DFT results

## zinc sulfide ZnS in P63mc, temperature: 300
Boltzmann equation in PET-MAD, on a structure that the potential relaxed and DFT didn't results
mean LTC at 300 K (phonon Boltzmann equation, machine-learned force field): 41.93 W/mK
MLIP-BTE lattice thermal conductivity κL in the best-conducting direction at 300 K: 42.37 W/mK
lowest principal lattice thermal conductivity (LTC) at 300 K from a phonon BTE calculation with a machine learning potential (MLP): 41.71 W/mK
ratio of maximum to minimum directional lattice thermal conductivity at 300 K from the Boltzmann transport equation with a machine learning interatomic potential: 1.02
directionally averaged lattice thermal conductivity κL of the isotopically pure crystal at 300 K from the phonon BTE with an ML potential: 46.58 W/mK
average phonon linewidth-to-frequency ratio at 300 K from the Boltzmann transport equation with a machine-learned interatomic potential: 1.83 %
experiment: ZnS (phase not stated): thermal conductivity = 27 W/(m K) (300 K, pulse method)

## AgZn4Pd2AuO8 in Pmmm, temperature: 300
Boltzmann equation in PET-MAD, on a structure that the potential relaxed and DFT didn't results
mean LTC at 300 K (phonon Boltzmann equation, machine-learned force field): 9.68 W/mK
MLIP-BTE lattice thermal conductivity κL in the best-conducting direction at 300 K: 17.98 W/mK
lowest principal lattice thermal conductivity (LTC) at 300 K from a phonon BTE calculation with a machine learning potential (MLP): 4.74 W/mK
ratio of maximum to minimum directional lattice thermal conductivity at 300 K from the Boltzmann transport equation with a machine learning interatomic potential: 3.79
directionally averaged lattice thermal conductivity κL of the isotopically pure crystal at 300 K from the phonon BTE with an ML potential: 10.14 W/mK
average phonon linewidth-to-frequency ratio at 300 K from the Boltzmann transport equation with a machine-learned interatomic potential: 1.31 %